Calculated properties

wurtzite GaP (P63mc) (at 0.5 GPa) was studied in DFT-PBEsol, where its lowest optical phonon at the zone centre (negative if imaginary) equals 72.90 cm⁻¹, its mean electronic relative permittivity equals 10.34 and its long-wavelength refractive index (mean over directions) equals 3.215. Experiment gives GaP (F-43m) at ambient pressure an electronic permittivity of 9.075 (single crystal). Experiment gives GaP (zinc blende, F-43m) at ambient pressure a refractive index of 3.452 (at 545 nm).
Within DFT-r2SCAN, Y2PdAu (P4/mmm) is found to have a states at the Fermi level per eV per atom of its element (Y 4d) of 0.77, a states at the Fermi level per eV per atom of its element (Pd 4d) of 0.21 and a states at the Fermi level per eV per atom of its element (Au 5d) of 0.10.